Calculations on Mg on Y's site in delafossite YCuO2 (R-3m) with r2SCAN with HSE06 band edges (remark: further charges may be stable) yield a unpaired electrons (charge 0) of 1 and a unpaired electrons (charge -1) of 0.00.
Calculations on a Sc-on-Ta antisite defect in scandium orthotantalate (Pnc2, no. 30) with r2SCAN with HSE06 band edges yield a unpaired electrons (charge +2) of 2, a unpaired electrons (charge +1) of 1, a unpaired electrons (charge 0) of 0.00, a unpaired electrons (charge -1) of 1 and a unpaired electrons (charge -2) of 0.00.
With r2SCAN with HSE06 band edges, we obtain for F on O's site in ilmenite-type MgGeO3 (R-3) (remark: further charges may be stable) a unpaired electrons (charge +1) of 0.00 and a unpaired electrons (charge 0) of 1.
Calculations on Ta at the Si position in 4H-carborundum (Wyckoff site 2a, x = 0, y = 0, z = 0) with r2SCAN with HSE06 band edges (remark: further charges may be stable) yield a unpaired electrons (charge +1) of 0.00 and a unpaired electrons (charge 0) of 1.
Calculations on an In-on-Na antisite defect in NaInSnS$_4$ (I-4, no. 82) with r2SCAN+rVV10 with HSE06 band edges (remark: further charges may be stable) yield a unpaired electrons (charge +2) of 0.00, a unpaired electrons (charge +1) of 1 and a unpaired electrons (charge 0) of 0.00.
With r2SCAN with HSE06 band edges, we obtain for F at the O position in barium metaantimonate (P-31m, no. 162) a unpaired electrons (charge +1) of 0.00, a unpaired electrons (charge 0) of 1 and a unpaired electrons (charge -1) of 0.00.
With r2SCAN with HSE06 band edges, we obtain for a Ca-on-Zr antisite defect in gittinsite (CaZrSi$_2$O$_7$) a unpaired electrons (charge -1) of 1 and a unpaired electrons (charge -2) of 0.00.
Calculations on Eu at the Ca position in Ca$_2$MgO$_3$ (P-3m1, no. 164) with r2SCAN with HSE06 band edges yield a unpaired electrons (charge +2) of 5, a unpaired electrons (charge +1) of 6 and a unpaired electrons (charge 0) of 7.
Calculations on a vacant Te site in CuGa$_3$As$_2$Te$_2$ (P-4m2, no. 115) with r2SCAN+rVV10 with HSE06 band edges (remark: further charges may be stable) yield a unpaired electrons (charge -1) of 1 and a unpaired electrons (charge -2) of 0.00.
With r2SCAN with HSE06 band edges, we obtain for Ge vacancy in Sn3GeO8 (Immm) (remark: further charges may be stable) a unpaired electrons (charge +1) of 1, a unpaired electrons (charge 0) of 0.00, a unpaired electrons (charge -2) of 2, a unpaired electrons (charge -3) of 1 and a unpaired electrons (charge -4) of 0.00.
With r2SCAN with HSE06 band edges, we obtain for N at the O position in coesite (silicon dioxide) (C2/c, no. 15) (8f site at (0.21, 0.46, 0.98)) a unpaired electrons (charge +1) of 2, a unpaired electrons (charge 0) of 1 and a unpaired electrons (charge -1) of 0.00.
With r2SCAN with HSE06 band edges, we obtain for Co on Ca's site in SrCaO2 (I41/amd) a unpaired electrons (charge +3) of 4, a unpaired electrons (charge +1) of 4, a unpaired electrons (charge 0) of 3, a unpaired electrons (charge -1) of 2 and a unpaired electrons (charge -2) of 1.
Calculations on a vacant Ba site in B8 barium monoxide with r2SCAN with HSE06 band edges yield a unpaired electrons (charge 0) of 0.00, a unpaired electrons (charge -1) of 1 and a unpaired electrons (charge -2) of 0.00.
With r2SCAN with HSE06 band edges, we obtain for interstitial Si in Bi2Si3O9 (P63/m) a unpaired electrons (charge +4) of 0.00, a unpaired electrons (charge +2) of 0.00, a unpaired electrons (charge +1) of 1, a unpaired electrons (charge 0) of 0.00, a unpaired electrons (charge -2) of 2 and a unpaired electrons (charge -3) of 1.
With r2SCAN+rVV10 with HSE06 band edges, we obtain for S at the P position in Sr$_3$ScP$_3$ (P2$_1$/c, no. 14) (site multiplicity 4, Wyckoff letter e, coordinates 0.38 0.08 0.66) (remark: further charges may be stable) a unpaired electrons (charge +1) of 0.00 and a unpaired electrons (charge 0) of 1.
With r2SCAN+rVV10 with HSE06 band edges, we obtain for Nb at the Hf position in hafnium disulphide (P6$_3$/mmc, no. 194) a unpaired electrons (charge +1) of 0.00, a unpaired electrons (charge 0) of 1 and a unpaired electrons (charge -1) of 2.
With r2SCAN+rVV10 with HSE06 band edges, we obtain for a vacant Se site in Ba$_4$SeS$_3$ (Cmmm, no. 65) (remark: further charges may be stable) a unpaired electrons (charge +2) of 0.00, a unpaired electrons (charge +1) of 1 and a unpaired electrons (charge 0) of 0.00.
With r2SCAN+rVV10 with HSE06 band edges, we obtain for a Ga-on-Se antisite defect in calcium selenogallate (I422, no. 97) (remark: further charges may be stable) a unpaired electrons (charge +3) of 0.00, a unpaired electrons (charge +2) of 1, a unpaired electrons (charge +1) of 0.00, a unpaired electrons (charge 0) of 1 and a unpaired electrons (charge -1) of 0.00.
With r2SCAN with HSE06 band edges, we obtain for interstitial N in Zr2N2Se (P63/mmc) a unpaired electrons (charge +1) of 0.00, a unpaired electrons (charge 0) of 1, a unpaired electrons (charge -1) of 0.00 and a unpaired electrons (charge -3) of 0.00.
Calculations on C at the N position in SrBe$_2$N$_2$ (I4/mcm, no. 140) with r2SCAN with HSE06 band edges yield a unpaired electrons (charge +1) of 2, a unpaired electrons (charge 0) of 1 and a unpaired electrons (charge -1) of 0.00.
With r2SCAN+rVV10 with HSE06 band edges, we obtain for a vacant Si site in silicon(IV) selenide (P2$_1$/c, no. 14) (site multiplicity 4, Wyckoff letter e, coordinates 0.36 0.2 0.36) (remark: further charges may be stable) a unpaired electrons (charge +2) of 0.00, a unpaired electrons (charge 0) of 0.00, a unpaired electrons (charge -1) of 1 and a unpaired electrons (charge -2) of 0.00.
Calculations on F at the Se position in ScSbSe$_3$ (P2$_1$/m, no. 11) (site multiplicity 2, Wyckoff letter e, coordinates 0.09 0.25 0.83) with r2SCAN+rVV10 with HSE06 band edges yield a unpaired electrons (charge +1) of 0.00, a unpaired electrons (charge 0) of 1 and a unpaired electrons (charge -1) of 0.00.
With r2SCAN with HSE06 band edges, we obtain for a vacant Zn site in CdZnS$_2$ (Pmc2$_1$, no. 26) (remark: further charges may be stable) a unpaired electrons (charge +2) of 0.00, a unpaired electrons (charge -1) of 1 and a unpaired electrons (charge -2) of 0.00.
Calculations on Al at the Ti position in fresnoite (Ba$_2$TiSi$_2$O$_8$) with r2SCAN with HSE06 band edges (remark: further charges may be stable) yield a unpaired electrons (charge +3) of 0.00, a unpaired electrons (charge +2) of 1, a unpaired electrons (charge 0) of 1 and a unpaired electrons (charge -1) of 0.00.
With r2SCAN with HSE06 band edges, we obtain for a vacant In site in In$_6$TeO$_{12}$ (R-3, no. 148) (remark: further charges may be stable) a unpaired electrons (charge +3) of 0.00, a unpaired electrons (charge +2) of 1, a unpaired electrons (charge +1) of 0.00, a unpaired electrons (charge 0) of 1, a unpaired electrons (charge -2) of 1 and a unpaired electrons (charge -3) of 0.00.
Calculations on a Ca-on-Y antisite defect in CaY$_2$S$_4$ (Pnma, no. 62) (on the 4c site with fractional coordinates (0.39, 0.25, 0.92)) with r2SCAN with HSE06 band edges (remark: further charges may be stable) yield a unpaired electrons (charge 0) of 1 and a unpaired electrons (charge -1) of 0.00.
Calculations on F at the O position in lanthanum zirconium oxide (C2/m, no. 12) (on the 2c site with fractional coordinates (0, 0, 0.5)) with r2SCAN with HSE06 band edges (remark: further charges may be stable) yield a unpaired electrons (charge +1) of 0.00, a unpaired electrons (charge 0) of 1 and a unpaired electrons (charge -1) of 0.00.
With r2SCAN+rVV10 with HSE06 band edges, we obtain for H in an interstitial position in caesium peroxide (Immm, no. 71) (remark: further charges may be stable) a unpaired electrons (charge 0) of 1 and a unpaired electrons (charge -1) of 0.00.
With r2SCAN with HSE06 band edges, we obtain for a vacant O site in tetragonal double perovskite Sr$_2$GaSbO$_6$ (site multiplicity 4, Wyckoff letter e, coordinates 0 0 0.25) (remark: further charges may be stable) a unpaired electrons (charge +2) of 0.00, a unpaired electrons (charge +1) of 1 and a unpaired electrons (charge 0) of 0.00.
Calculations on P at the Se position in CsAs$_2$Se$_3$ (Pnma, no. 62) (Wyckoff position 8d at (0.14, 0.01, 0.85)) with r2SCAN+rVV10 with HSE06 band edges yield a unpaired electrons (charge +3) of 0.00, a unpaired electrons (charge +1) of 0.00, a unpaired electrons (charge 0) of 1 and a unpaired electrons (charge -1) of 0.00.
With r2SCAN with HSE06 band edges, we obtain for Cl at the O position in lithium metahafnate (C2/c, no. 15) (8f site at (0.23, 0.42, 0.51)) a unpaired electrons (charge +1) of 0.00 and a unpaired electrons (charge 0) of 1.
With r2SCAN+rVV10 with HSE06 band edges, we obtain for a vacant Te site in KNaTe (Pnma, no. 62) (remark: further charges may be stable) a unpaired electrons (charge +2) of 0.00, a unpaired electrons (charge +1) of 1 and a unpaired electrons (charge 0) of 0.00.